Simulation summary

Formula	Space group	Case	Method	Remark	Result
F6 Li1 Mo1 Na2	Fm3̄m	-	HISS	-	frequency of the lowest Γ-point optical mode (negative values denote imaginary frequencies) -134.6 cm^-1
Pu1 Zn2	Fd3̄m	-	r²SCAN	-	magnetic moment 0.00 μB per atom
Ca1 Nb2 O21 P6	C2/m	-	r²SCAN	-	electronic dielectric constant 2.84; ionic permittivity 5.35; real part of the refractive index 1.69; birefringence magnitude 0.056; below-gap reflectance 0.065; electronic polarizability 39.8 Å³ per formula unit
Cs3 F7 Ru1	P4/mbm	-	r²SCAN	-	Weiss constant θ 0.044 K
N2 Si1	Pa3̄	uniaxial ε_[111] = +2%, ε⊥ = 0	r²SCAN+D3(BJ)	without LO-TO splitting	highest optical phonon frequency at Γ 1015 cm^-1
Cs2KVF6	R-3m	-	r²SCAN+U	-	5p orbital population per Cs atom (occupied states) 5.9; mean energy of the filled cesium 5p states measured from the valence band edge -7.87 eV; 3p orbital population per K atom (occupied states) 6.0; mean energy of the filled potassium 3p states measured from the valence band edge -12.79 eV; 3d orbital population per V atom (occupied states) 2.9; mean energy of the filled vanadium 3d states measured from the valence band edge -2.32 eV
Hf15 Ru1	Pm3̄m	-	GGA-PBEsol	-	theoretical energy band gap 0.00 eV
Ga1 Ge2 Ru3	P4/mmm	-	r²SCAN	-	lightness (L*) 72; a* -2; CIE b* -6
PdSiSb	P21/c	-	r²SCAN	metallic, and in good metals electrons carry most of the heat	ratio of bulk to shear moduli (K/G) 1.97; compressional wave velocity 5.06 km/s; speed of sound (transverse waves) 2.78 km/s; Debye velocity 3.10 km/s; characteristic Debye temperature Θ 342 K; minimum lattice thermal conductivity 0.81 W/m-K
LaPd8In2	C2/m	-	r²SCAN	-	ωp 3.82 eV; Fermi velocity vF (rms) 5.06 ×10⁵ m/s; figure of merit ρ0λ 18.3 ×10⁻¹⁶ Ω m²; smallest intraband plasma frequency 3.44 eV; highest plasma frequency ωp in any direction 4.07 eV; electrical resistivity times electron mean free path (ρ·λ) for transport along the best axis 16.8 ×10⁻¹⁶ Ω m²
hexaindium heptasulfide (In₆S₇)	P2₁/m	S vacancy defect (Vac_S), 2e Wyckoff site, (x, y, z) = (0.24, 0.25, 0.23)	r²SCAN with HSE06 band edges	further charges may be stable	(2+/0) level relative to the valence band maximum 0.17 eV; (2+/0) level's depth below the conduction band minimum 0.64 eV; (0/2-) level relative to the valence band maximum 0.70 eV; (0/2-) level's depth below the conduction band minimum 0.11 eV
Cl5 O2 Pu2	Cmmm	-	r²SCAN+U	-	Pu-projected spin moment magnitude from a calculation with spin-orbit coupling 3.00 μB; O-projected spin moment magnitude from a calculation with spin-orbit coupling 0.19 μB; total spin magnetization with SOC 6.74 μB per formula unit
Ca4 Ni1 O6	R3̄c	substitutional Nd impurity at the Ca site (Nd_Ca), 18e (0.37, 0, 0.25), μi from equilibrium with the host's decomposition phases	r²SCAN with HSE06 band edges	further charges may be stable	formation energy E_f of the defect with charge +1 for a Fermi level at the top of the valence band -1.43 eV; formation energy E_f of the defect with charge 0 for a Fermi level at the top of the valence band 0.69 eV
Cu2 La1 O2 Se2 Y1	P4mm	-	r²SCAN	signs depend on the cell's orientation	ionic part of the EO coefficient r33 -1.06 pm/V; ionic part of the EO coefficient r13 0.65 pm/V; ionic part of the EO coefficient r51 -0.93 pm/V
FeZr6Cl14	Cmce	at 300 K	r²SCAN+rVV10	-	lattice thermal conductivity along the a axis 1.5 W/m-K; b-axis lattice thermal conductivity 1.3 W/m-K; c-axis lattice thermal conductivity 1.7 W/m-K
anti-Ruddlesden-Popper Sr4P2O	I4/mmm	holes	r²SCAN with spin–orbit coupling	-	Seebeck coefficient S at room temperature and doping concentration 1e+18 cm⁻³ 583 μV K⁻¹; Seebeck coefficient S at room temperature and doping concentration 1e+19 cm⁻³ 387 μV K⁻¹; Seebeck coefficient S at room temperature and doping concentration 1e+20 cm⁻³ 209 μV K⁻¹; Seebeck coefficient S at room temperature and doping concentration 1e+21 cm⁻³ 79 μV K⁻¹
Ga1 Pd4 Sn3 Y2	P4̄m2	-	r²SCAN	-	unscreened plasma energy of the conduction electrons 4.85 eV; smallest principal Drude plasma energy ħω_p 3.88 eV; lowest plasmon energy ħω_pl 13.04 eV; localized surface plasmon resonance quality factor −ε1/ε2 at 633 nm 0.57; αs (opaque sample) 39 %; luminous transmittance of a 10 nm thick film 40 %
Au2 Br1 Cs3	Immm	-	r²SCAN	-	electron effective mass for density of states calculations 0.89 m0; effective density of states for electrons at room temperature 2.1e+19 cm⁻³; CB1–CB2 separation 0.44 eV; hole eff. mass 1.3 m0; m*_DOS,h 2.6 m0; hole effective density of states (Nv) at room temperature 1e+20 cm⁻³
Au3HfTe4	P-43m	-	r²SCAN+rVV10	-	modulus of rigidity (G) 16.3 GPa; Young's modulus E 41.9 GPa; Poisson's ratio 0.29; mass density 9.13 g/cm^3; inverse volume compressibility 32.5 GPa; universal anisotropy factor AU 0.00
Al2 Mg1 Rh4 Zn1	P4/mmm	-	r²SCAN	-	lightness (L*) 77; a* 1; CIE b* 0.00; CIELAB chroma 1
In0.1875Al0.8125As0.8125Sb0.1875/In0.1875Al0.8125As0.75Sb0.25 on InP(001)	-	-	HSE06 with spin–orbit coupling	-	conduction-band edge of In₀.₁₈₇₅Al₀.₈₁₂₅As₀.₇₅Sb₀.₂₅ above that of In₀.₁₈₇₅Al₀.₈₁₂₅As₀.₈₁₂₅Sb₀.₁₈₇₅ 0.0424 eV; valence-band edge of In₀.₁₈₇₅Al₀.₈₁₂₅As₀.₈₁₂₅Sb₀.₁₈₇₅ above that of In₀.₁₈₇₅Al₀.₈₁₂₅As₀.₇₅Sb₀.₂₅ -0.101 eV; theoretical band gap Eg of In₀.₁₈₇₅Al₀.₈₁₂₅As₀.₈₁₂₅Sb₀.₁₈₇₅ 1.69 eV; theoretical band gap Eg of In₀.₁₈₇₅Al₀.₈₁₂₅As₀.₇₅Sb₀.₂₅ 1.63 eV
O4 Pb1 Zr1	I4₁/a	conduction electrons	HSE06 with spin–orbit coupling	-	Seebeck coefficient S at T = 900 K and doping concentration 1e+18 cm⁻³ -536 μV K⁻¹; Seebeck coefficient S at T = 900 K and doping concentration 1e+19 cm⁻³ -340 μV K⁻¹; Seebeck coefficient S at T = 900 K and doping concentration 1e+20 cm⁻³ -161 μV K⁻¹
kesterite copper zinc germanium sulfide	I4̄	600 K	r²SCAN	-	force from third-order IFCs as % of that from second-order IFCs at classical thermal displacements 29; four-phonon percentage of the total scattering rate of heat-carrying phonons 22; coherences' conductivity κC as a percentage of total lattice thermal conductivity 6
ScHf3Pt12	P4/mmm	-	r²SCAN	-	Sc 3d partial density of states at the Fermi level per eV per Sc atom 0.056; Hf 5d partial density of states at the Fermi level per eV per Hf atom 0.072; Pt 5d partial density of states at the Fermi level per eV per Pt atom 0.30